Simulation summary

We ran PBEsol+U+V on Fe6O8(OH)2·H2O [C2] (element: Fe) and found that its average U value from linear response theory is 6.17 eV, its mean linear-response V (metal–ligand) is 1.04 eV and its PBEsol+U+V d-orbital weight at the VBM is 17 %.